Simulation summary

According to r²SCAN+U, wurtzite cobalt(II) oxide (P6₃mc) has a B/G of 4.15, a v_l of 6.05 km/s, a transverse wave speed c_T of 2.58 km/s, an average speed of sound of 2.92 km/s, a θ_D of 380 K and a κ_ph,min of 1.2 W/(m·K). As measured, CoO (NaCl type, Fm-3m) has a Debye temperature of 514 K (from elastic constants). As measured, CoO (rock salt, Fm-3m) has a longitudinal speed of sound of 6.541 km/s (single crystal, 295 K, Hill average from single-crystal constants, ultrasonic pulse) and a transverse speed of sound of 3.343 km/s (single crystal, 300 K, Hill average from single-crystal constants, resonance).
At the r2SCAN level, RbKAl2Si2 (P4mm) (remark: metallic, and in good metals electrons carry most of the heat) shows a B/G of 1.30, a v_l of 4.20 km/s, a transverse wave speed c_T of 2.58 km/s, an average speed of sound of 2.85 km/s, a θ_D of 286 K and a κ_ph,min of 0.59 W/(m·K).
According to r2SCAN, MnFeAs4 (P2/m) (remark: metallic, and in good metals electrons carry most of the heat) has a B/G of 1.27, a v_l of 5.51 km/s, a transverse wave speed c_T of 3.41 km/s, an average speed of sound of 3.76 km/s, a θ_D of 439 K and a κ_ph,min of 1.1 W/(m·K).
At the r2SCAN level, AlCr₂B₆ (P6/mmm) (remark: metallic, and in good metals electrons carry most of the heat) shows a B/G of 1.27, a v_l of 10.3 km/s, a transverse wave speed c_T of 6.37 km/s, an average speed of sound of 7.02 km/s, a θ_D of 1050 K and a κ_ph,min of 3.2 W/(m·K).
At the r2SCAN level, SnRh₂Sc (I4/mmm) (remark: metallic, and in good metals electrons carry most of the heat) shows a B/G of 2.17, a v_l of 5.45 km/s, a transverse wave speed c_T of 2.92 km/s, an average speed of sound of 3.26 km/s, a θ_D of 382 K and a κ_ph,min of 0.97 W/(m·K).
At the r2SCAN level, RhCa₃Ba (P6₃/mmc) (remark: metallic, and in good metals electrons carry most of the heat) shows a B/G of 1.34, a v_l of 3.11 km/s, a transverse wave speed c_T of 1.90 km/s, an average speed of sound of 2.10 km/s, a θ_D of 185 K and a κ_ph,min of 0.34 W/(m·K).
At the r²SCAN+U level, SrMgCo(PO4)2 (P-1) shows a B/G of 1.97, a v_l of 5.90 km/s, a transverse wave speed c_T of 3.25 km/s, an average speed of sound of 3.62 km/s, a θ_D of 474 K and a κ_ph,min of 1.3 W/(m·K).
At the r2SCAN level, GaCo₅Ti₄ (P4/mmm) (remark: metallic, and in good metals electrons carry most of the heat) shows a B/G of 1.78, a v_l of 6.36 km/s, a transverse wave speed c_T of 3.61 km/s, an average speed of sound of 4.01 km/s, a θ_D of 508 K and a κ_ph,min of 1.4 W/(m·K).